{"formula": "rhombohedral Ca-Pd-Cu-Zn compound CaPdCuZn", "sg": "R3m", "xc": "DFT (PBEsol)", "cell volume V (hexagonal axes, 12 atoms) [Å³]": 227.8, "volume per atom [Å³]": 18.98}
{"formula": "tetragonal LiAg2PSe4", "sg": "I-4", "xc": "SOGGA", "unit cell volume [Å³]": 370.0, "number of atoms in the cell": 16, "volume per atom [Å³]": 23.13}
{"formula": "tetragonal hafnium platinum silicide (HfPt2Si2)", "sg": "I4/mmm", "xc": "DFT (PBEsol)", "conventional cell volume (Z = 2) [Å³]": 156.9, "volume per atom [Å³]": 15.69}
{"formula": "Ti", "sg": "Fm-3m", "xc": "PET-OMAD-S (machine-learned potential)", "volume of the unit cell (4 atoms) [Å³]": 66.66}
{"formula": "ZrTaN2", "sg": "Pmma", "xc": "r2SCAN meta-GGA", "unit-cell volume [Å³]": 90.03, "number of formula units Z": 2}
{"formula": "6R-PbI2", "xc": "rev-vdW-DF2", "conventional cell volume (hexagonal axes) [Å³]": 384.3, "number of atoms in the cell": 9}
{"formula": "MoSi2-type Ti2Pd", "sg": "I4/mmm", "xc": "r2SCAN+rVV10", "unit-cell volume [Å³]": 94.62, "number of atoms in the cell": 6}
{"formula": "BaCuSn3", "sg": "I4mm", "xc": "r2SCAN meta-GGA", "unit cell volume [Å³]": 269.3, "number of atoms in the cell": 10}